Simulation summary

According to PBEsol, Ba2OsBiO6 (R-3, No. 148) (remark: not the ground state) has a unit cell volume (hexagonal axes) of 454.0 Å³ and a number of formula units Z of 3.
According to HSE06, K3AlP2 (C2/c, No. 15) has a unit cell volume (24 atoms) of 902.2 Å³ and a volume per atom of 37.59 Å³.